Computed values

Calculations on Ir4B [P63/mmc] with r2SCAN meta-GGA yield a density of 20.26 g/cc, an E_compound − E_competing phases of 40 meV atom⁻¹, a cohesive energy (E_coh) of 7.02 eV per atom and a density of states at the Fermi level of 0.62 per eV per atom.
Calculations on a-Zr0.56Hf0.44O2 with r²SCAN+rVV10 (remark: a learned potential made the glass) yield a density of 7.278 g/cc, an E of 141.583 GPa, an average cation coordination of 6.549, an average bond length d_avg of 2.126 Å and a formation energy of -3.682 eV per atom.
With r2SCAN meta-GGA, we obtain for Rb2Hf9N12 [P31m] a density of 9.72 g/cc, a cohesive energy (E_coh) of 6.74 eV per atom and a density of states at the Fermi level of 0.161 per eV per atom.
With r²SCANh, we obtain for Ag8MnAs7Se16 [P-1] a density of 6.10 g/cc and an E_compound − E_competing phases of 70 meV atom⁻¹.
Calculations on amorphous Al2O3/P2O5-doped SiO2 (5.5 mol% Al2O3 and 4.4 mol% P2O5) with r²SCAN+rVV10 (remark: a learned potential made the glass) yield a density of 2.304 g/cc, an E of 70.871 GPa, an average cation coordination of 3.995, an average bond length d_avg of 1.625 Å and a formation energy of -2.914 eV per atom.
With r2SCAN meta-GGA, we obtain for Ti2SnO6 [P-31m] a density of 5.33 g/cc, an E_compound − E_competing phases of 45 meV atom⁻¹ and a cohesive energy (E_coh) of 6.09 eV per atom.
Calculations on NiCu2Zn3 [P4/mmm] with r2SCAN meta-GGA yield a density of 8.69 g/cc.
With r²SCAN+rVV10, we obtain for a-Se33Te25Ga24Sb18 (remark: a learned potential made the glass) a density of 5.20 g/cc.
With r2SCAN meta-GGA, we obtain for defect-spinel Al2S3 a density of 2.69 g/cc, an E_compound − E_competing phases of -68 meV atom⁻¹ and a cohesive energy (E_coh) of 4.45 eV per atom. As measured, Al2S3 (P61) has a cohesive energy of 4.59 eV per atom (heats of formation). As measured, Al2S3 (wurtzite) has a density of 2550 kg/m³.
With r2SCAN meta-GGA, we obtain for Ti3WO [P4/mmm] a density of 8.22 g/cc, an E_compound − E_competing phases of 90 meV atom⁻¹, a cohesive energy (E_coh) of 6.12 eV per atom and a density of states at the Fermi level of 0.81 per eV per atom.
Calculations on A15 V3Co (+1% biaxial strain in the (110) plane) with r2SCAN meta-GGA yield a density of 7.068 g/cc, an average nearest-neighbour interatomic distance of 2.378 Å, a shortest bond length from V to its first coordination sphere of 2.309 Å, a maximum distance from V to its first-shell neighbors of 2.858 Å and a strain perpendicular to the (110) plane of -0.799 %.
Calculations on Li3CaGa2 [C2/m] with r2SCAN meta-GGA yield a density of 2.87 g/cc, an E_compound − E_competing phases of 27 meV atom⁻¹, a cohesive energy (E_coh) of 2.40 eV per atom and a density of states at the Fermi level of 0.33 per eV per atom.